rhombohedral USrBa2O6 (R-3, no. 148)
functional: r2SCAN
mean Bader basin volume (Ba): 24.9 Å³
mean Bader basin volume (Sr): 16.2 Å³
mean Bader basin volume (U): 13.9 Å³
mean Bader basin volume (O): 15.7 Å³

ZrTaRu2 (Fm-3m)
functional: r2SCAN
mean Bader basin volume (Zr): 12.2 Å³
mean Bader basin volume (Ta): 14.6 Å³
mean Bader basin volume (Ru): 19.4 Å³

Ba2Sc2O5 (Ima2)
functional: r2SCAN
mean Bader basin volume (Ba): 23.6 Å³
mean Bader basin volume (Sc): 9.6 Å³
mean Bader basin volume (O): 16.1 Å³

monoclinic ZnZr2Ge (P2_1/m, no. 11)
functional: r2SCAN
mean Bader basin volume (Zr): 16.2 Å³
mean Bader basin volume (Zn): 19.8 Å³
mean Bader basin volume (Ge): 23.3 Å³